Computed values

HfLa₂O₅ (Pnma, #62), T = 600 K | r²SCAN | 50% thermal conductivity accumulation frequency 47 cm^-1 | 90% thermal conductivity accumulation frequency 141 cm^-1
NbHfN (P4/nmm, #129) | GGA-PBEsol | shear modulus of elasticity 110 GPa | Young's modulus 284 GPa
SnHgAg₂Se₃S (Cm, #8) | r2SCAN + spin-orbit coupling (remark: The undoped crystal's own electrons and holes change the coefficient by 10 μV/K or more up to 10¹⁸ per cm³ at 300 K, up to 10¹⁹ at 600 K and up to 10²⁰ at 900 K, and the second set's often at heavier doping and lower temperature too. Those values, of which some even have their sign reversed, hang on the gap, and on giving electrons and holes the same relaxation time. r2SCAN usually makes a gap too narrow. HSE06 gives these bands a gap of 0.57 eV) | electrical conductivity per relaxation time σ/τ of the undoped material at room temperature 0.11 ×10¹⁸ per Ω m s | electrical conductivity per relaxation time σ/τ of the undoped material at 600 K 0.89 ×10¹⁸ per Ω m s | electrical conductivity per relaxation time σ/τ of the undoped material at 900 K 2.2 ×10¹⁸ per Ω m s
MgCs₂F₄ (I4/mmm, #139) | r²SCAN | conduction-band density-of-states effective mass 0.49 mₑ | effective density of states for electrons at room temperature 8.5e+18 cm⁻³ | E_CB2 − E_CB1 0.21 eV | mh* 3.8 mₑ | m*_DOS,h 8.1 mₑ | effective valence band density of states (300 K) 5.7e+20 cm⁻³
NbNa₂OF₅ (Cm, #8) | r²SCAN | hole eff. mass (a direction) 4.2 mₑ | effective hole mass along the crystallographic c axis 32 mₑ
Al₂CoPd₆ (Fmmm, #69), (001) biaxial strain, ε = -1% | GGA-PBEsol | D(E) averaged from about 0.2 eV below to about 0.2 eV above EF 0.840 states/eV per atom | degree of spin polarisation around EF -58.75 % | largest local magnetic moment (spin contribution) 1.723 μB | E_strain 1.838 meV per atom | half-trace of the in-plane stress tensor (compression negative) -2.223 GPa
calcium peroxide (C2/c, #15) | r2SCAN+D4 | minimum optical phonon frequency ω_min at the Γ point (imaginary modes negative) 171.0 cm^-1 | direction-averaged optical dielectric constant 3.212 | zero-frequency electronic refractive index (directional average) 1.792; vs experimental value: CaO2 (tetragonal, I4/mmm): refractive index 1.895 (at 589 nm)
Ag₂Cu₃Pd₄ (C2/m, #12) | r²SCAN | unscreened Drude plasma frequency ħω_p 5.66 eV | minimum principal-axis bare plasma energy ħω_p,min 5.36 eV | −Re(ε)/Im(ε) at a wavelength of 633 nm 0.49 | solar-weighted absorptance of an optically thick sample 35 % | visible transmittance T_vis at a film thickness of 10 nm 29 % | spectral extent of optical hyperbolicity 0.00 eV
YZr4TiGe4 (P4/m) | GGA-PBEsol | bulk modulus K 122 GPa
Zn₅Cu₂Ir (I4/mmm, #139) | r²SCAN (remark: metallic, and in good metals electrons carry most of the heat) | ratio of bulk to shear moduli (K/G) 2.73 | P-wave velocity VP 4.66 km s⁻¹ | S-wave velocity VS 2.31 km s⁻¹ | Debye sound velocity vD 2.59 km s⁻¹ | Debye characteristic temperature 328 K | minimum phonon thermal conductivity 0.93 W m⁻¹ K⁻¹
wurtzite CuI (P63mc), (11-20) surface, ending in CuI over CuI | r2SCAN+rVV10 | outward relaxation of surface Cu atoms relative to the slab center -0.77 Å | outward relaxation of surface I atoms relative to the slab center 0.14 Å
Au₃Cr (I4/mmm, #139) | r²SCAN | average QTAIM atomic volume of Cr 11.3 Å^3 | average QTAIM atomic volume of Au 18.9 Å^3
Ga2SnBi (P21/m) | r2SCAN+rVV10 | main component Vzz of the EFG tensor at Sn 4.66 ×10²¹ V/m² | η of the EFG at Sn 0.34 | main component Vzz of the EFG tensor at Bi 20.9 ×10²¹ V/m² | η of the EFG at Bi 0.11 | absolute value of the nuclear quadrupole coupling constant of bismuth 214 MHz | highest-frequency Bi NQR line 35.6 MHz
PdYP (P6₃/mmc, #194), (0001) biaxial strain, ε = +3% | r²SCAN (remark: doubtful: the average over energy may be far from the value at the Fermi level itself, and can even change the other way) | D(E) averaged from about 0.2 eV below to about 0.2 eV above EF 0.303 states/eV per atom
ordered FrI₀.₂₅Cl₀.₇₅ (Cmmm, #65) | r2SCAN+rVV10 shifted to the HSE06 gap | refractive index in the long-wavelength limit 1.65 | high-frequency dielectric constant ε∞ 2.73 | RI at 589 nm 1.68 | zero-frequency electronic birefringence Δn(0) 0.003 | birefringence (λ = 589 nm) 0.004 | Abbe number Vd 37
sodium telluride (Fm3̄m, #225), conduction electrons | r2SCAN + spin-orbit coupling | S (900 K, doping 1e+18 cm⁻³) -457 μV K⁻¹ | S (900 K, doping 1e+19 cm⁻³) -264 μV K⁻¹ | S (900 K, doping 1e+20 cm⁻³) -104 μV K⁻¹
Cu₆MgCa₁₂ (Im3̄, #204) | r²SCAN | Re(ε) at 633 nm -9.8 | imaginary part of the relative permittivity at 633 nm 7.7
Ti₂MnS₆ (P3̄m1, #164) | r2SCAN+rVV10 | stiffness coefficient c11 155 GPa | stiffness coefficient c12 30.4 GPa | stiffness coefficient c13 11.3 GPa | stiffness coefficient c33 38.3 GPa | stiffness coefficient c44 13.2 GPa | stiffness coefficient c14 -4.0 GPa
Ir₂SbAsSe₂ (P2₁, #4), -1.5% axial strain in the [001] direction | r2SCAN+D3(BJ)-ATM | computed VBM–CBM gap 1.26 eV
IGZO (P2/m, #10), N atom occupying an O lattice site complexed with a W atom occupying an In lattice site, ordered alloy | HSE (remark: N_O–W_In(+5) is lower with its parts further apart; the host may rearrange around N_O–W_In(+5); N_O–W_In(+5) may not be converged) | net magnetic moment of the defect with charge +5 1 μB
CmHBr₂ (P6₃/mmc, #194) | r2SCAN+rVV10 | absolute value of the nuclear quadrupole coupling constant of bromine 25.7 MHz | highest-frequency Br NQR line 12.8 MHz
ZrBa₆Se₈ (Fm3̄m, #225) | HSE | computed minimum direct energy gap 2.779 eV
amorphous Sc0.7Ca0.3O1.35 on 4H-SiC | r2SCAN with hybrid band edges (remark: a learned potential made the glass) | valence-edge offset (barrier for holes from 4H-SiC into Sc₀.₇Ca₀.₃O₁.₃₅) 2.728 eV
HfLi₂Sr₂Se₅ (C2/m, #12) | PET-MAD-S 1.6 (machine-learned potential) | cell volume per atom 24.5 Å^3/atom
MoSn₂Sr₃O₉ (C2/m, #12) | r2SCAN+U | Curie–Weiss temperature -11 K
GaHf₂Sb₃ (P4̄m2, #115) | r²SCAN | shear modulus of elasticity 67 GPa | Young's modulus 165 GPa
SrZrN2 (P4/nmm) | r²SCAN | conduction-band density-of-states effective mass 1.1 mₑ | effective density of states for electrons at room temperature 2.9e+19 cm⁻³ | E_CB2 − E_CB1 0.89 eV | mh* 0.69 mₑ | m*_DOS,h 1.8 mₑ | effective valence band density of states (300 K) 6.2e+19 cm⁻³
AlPd₁₄Mg (P4/mmm, #123) | r²SCAN | avg. Bader charge (Mg) 1.62 e | avg. Bader charge (Pd) -0.25 e | avg. Bader charge (Al) 1.82 e
ZnTe (100)/cubic GeTe (100) junction, lattice match 2 | r2SCAN+rVV10 | work of separation per unit area 0.568 J/m^2 | minimum interfacial distance 2.92 Å | interface dipole Δ 0.276 eV
Ia-3 In2O3(110) on Pnma ScAlO3(100) | r2SCAN+rVV10 with HSE06 band edges | band offset VBM(In₂O₃) − VBM(ScAlO₃) 0.41 eV | band offset CBM(In₂O₃) − CBM(ScAlO₃) -3.52 eV
amorphous B0.6Y0.4O1.29N0.14 on Si3Ge | r2SCAN with hybrid band edges (remark: a learned potential made the glass; this method failed its lab check) | conduction-edge offset (B₀.₆Y₀.₄O₁.₂₉N₀.₁₄ minus Si₃Ge) 2.409 eV | valence-edge offset (barrier for holes from Si₃Ge into B₀.₆Y₀.₄O₁.₂₉N₀.₁₄) 3.536 eV
ordered W₀.₅Mo₂.₅Al (P4̄m2, #115), (100)-oriented surface, terminated by half a plane of Mo, with WMoAl beneath | r²SCAN | workfunction 4.37 eV